Formula & Symmetry & Functional & Result \\
\hline
Cs12Ag5BiAuTa5Te20Se4 & F222 & r2SCAN+rVV10 & unit cell volume (Z = 4) 7528 Å³ \\
cadmium magnesium oxide CdMg3O4 & R-3m & r2SCAN & unit cell volume (hexagonal axes) 245.1 Å³; number of formula units Z 3; volume per atom 10.21 Å³ \\
Sn2CdBr6 & P-31m & r2SCAN+rVV10 & unit cell volume (9 atoms) 292.4 Å³ \\
Hg-Sn-Bi compound HgSnBi2 & R-3m & rev-vdW-DF2 & unit cell volume (hexagonal axes) 382.0 Å³; number of formula units Z 3 \\